Computed values

r2SCAN meta-GGA gives Ca<sub>2</sub>OS (R-3m) a unit-cell volume (hexagonal axes, 12 atoms) of 218.3 Å³ and a volume per atom of 18.19 Å³.
DFT (PBEsol) predicts that Cs<sub>2</sub>PdTe<sub>2</sub> (Pbam) has a unit cell volume (Z = 2) of 365.6 Å³.
SevenNet-l3i5 (machine-learned potential) gives geikielite (MgTiO3) (R-3) a unit cell volume (hexagonal axes) of 316.4 Å³ and a number of atoms in the cell of 30.
DFT-LDA predicts that ReMoSSe<sub>3</sub> (P3m1) has a unit cell volume of 109.9 Å³ and a number of formula units Z of 1.
DFT (PBEsol) predicts that Na3Li5O4 (P-43m) has a unit-cell volume of 126.4 Å³ and a number of formula units Z of 1.
DFT (PBE) predicts that Ni2MgSn (Fm-3m) has a unit cell volume of 236.0 Å³ and a number of atoms in the cell of 16.
optPBE-vdW predicts that Hf<sub>3</sub>NiN (Cmcm) has a cell volume (20 atoms) of 314.1 Å³.
revTPSS gives Ta4AlC3 (P63/mmc) a cell volume V of 201.4 Å³ and a number of formula units Z of 2.
MACE-MPA-0 (machine-learned potential) predicts that Lu<sub>3</sub>InS<sub>6</sub> (R-3) has a volume of the unit cell (hexagonal axes, 60 atoms) of 1441 Å³.
DFT (PBE) gives ZrSiO4 (Pmc21) a conventional cell volume (12 atoms) of 211.1 Å³.
r2SCAN meta-GGA gives Sr2Ta2O7 (C2/m) a volume of the unit cell of 394.6 Å³, a number of formula units Z of 2 and a volume per atom of 17.94 Å³.
r2SCAN meta-GGA predicts that BaTcO3 (P63mc) has a unit cell volume (Z = 12) of 829.8 Å³.
vdW-DF-C09 predicts that Zn<sub>2</sub>SSe (R3m) has a unit cell volume (hexagonal axes) of 248.4 Å³, a number of formula units Z of 3 and a volume per atom of 20.70 Å³.
r2SCAN meta-GGA predicts that HfZr<sub>2</sub>TiN<sub>4</sub> (Pmm2) has a volume of the unit cell of 90.73 Å³ and a number of formula units Z of 1.
DFT-LDA predicts that Ag<sub>3</sub>Sn (Pm-3m) has a unit cell volume of 69.63 Å³ and a number of atoms in the cell of 4.
r2SCAN meta-GGA gives AgSb<sub>2</sub>S<sub>4</sub> (C2/c) a unit cell volume of 1365 Å³ and a number of atoms in the cell of 56.
r2SCAN meta-GGA gives Ti2Ta2NbC5 (R3m) a unit cell volume (hexagonal axes, Z = 3) of 323.4 Å³.
HSE06 hybrid DFT predicts that MgTiRhAl (F-43m) has a cell volume V of 238.4 Å³ and a number of formula units Z of 4.
DFT (PBEsol) gives ThCr2Si2-type BaPd<sub>2</sub>As<sub>2</sub> (I4/mmm) a volume of the unit cell (Z = 2) of 207.4 Å³.
rev-vdW-DF2 gives YCo<sub>2</sub>SiP (I4mm) a unit cell volume (10 atoms) of 139.9 Å³ and a volume per atom of 13.99 Å³.
HSEsol predicts that RuAgZnSn (F-43m) has a unit cell volume (16 atoms) of 252.0 Å³.
DFT-LDA gives InAgO (Cmme) a volume of the unit cell of 205.0 Å³, a number of atoms in the cell of 12 and a volume per atom of 17.09 Å³.
SevenNet-l3i5 (machine-learned potential) predicts that Li<sub>6</sub>SbAsO<sub>8</sub> (P2) has a unit-cell volume of 148.8 Å³ and a number of formula units Z of 1.
r2SCAN meta-GGA gives Sr8Mg (I4/mmm) a cell volume (18 atoms) of 923.9 Å³.
DFT (PBEsol) predicts that La<sub>3</sub>YTe<sub>4</sub>F<sub>4</sub> (P2/m) has a unit cell volume (12 atoms) of 317.9 Å³.
r2SCAN meta-GGA predicts that CsSrH<sub>3</sub> (Pm-3m) has a conventional cell volume of 115.2 Å³ and a number of atoms in the cell of 5.
r2SCAN meta-GGA predicts that InAsTe<sub>3</sub> (R3m) has a volume of the unit cell (hexagonal axes) of 508.4 Å³, a number of atoms in the cell of 15 and a volume per atom of 33.89 Å³.
DFT (PBEsol) gives TiTa (P4/nmm) a volume of the unit cell of 68.53 Å³, a number of formula units Z of 2 and a volume per atom of 17.13 Å³.
DFT (PBEsol) gives Sc<sub>3</sub>AlO (P6<sub>3</sub>/mmc) a volume of the conventional unit cell of 166.7 Å³, a number of atoms in the cell of 10 and a volume per atom of 16.67 Å³.
r2SCAN meta-GGA predicts that La<sub>4</sub>SbP<sub>2</sub>S (P2/m) has a cell volume (Z = 1) of 233.4 Å³ and a volume per atom of 29.17 Å³.
PET-OMat-S (machine-learned potential) predicts that Fe<sub>8</sub>Cd (I4/mmm) has a unit cell volume (Z = 2) of 225.5 Å³.
HSE06 hybrid DFT gives Ba<sub>2</sub>PbWO<sub>6</sub> (C2/m) a conventional cell volume (20 atoms) of 322.4 Å³.